Computed values

Sc2Mn3Ru [P63/mmc] by DFT-r2SCAN (remark: the magnetic order is undecided) -> energy of the lowest non-ferromagnetic order relative to the ferromagnetic state -226 meV per magnetic atom